r²SCAN run on Al0.208In1.792O3 (R-3c), configurationally random alloy finished: alloy mixing energy E_mix = 33.6 meV atom⁻¹, ΔH_mix/[x(1 − x)] = 0.899 eV per shared site, crystal density = 7.01 g cm⁻³, volume expansion relative to Vegard's rule = 0.3 %
r²SCAN run on Y2Ni2Zn15 (R-3m) finished: reflectance at a wavelength of 450 nm = 57 %, reflectance at a wavelength of 550 nm = 55 %, reflectance at a wavelength of 633 nm = 62 %, reflectance at a wavelength of 650 nm = 62 %